- Ba2ZrMoO6 (space group I4/mmm), u: 2.7, j: 0.32, bands: r2scan, kelvin: 600: r2SCAN+DMFT on the frontier bands at 600 K with U = 2.7 eV and J = 0.32 eV, paramagnetic long-lived local moment along one axis from paramagnetic DMFT on the frontier bands 1.9 μB